Computed values

Crystal, Symmetry, System, Theory, Frequency below which heat is carried in 100 nm grains (50%) [cm-1], Frequency below which heat is carried in 100 nm grains (90%) [cm-1]
Sr5Mn5O13, P4/m, for T = 600 K, r²SCAN+U, 73, 348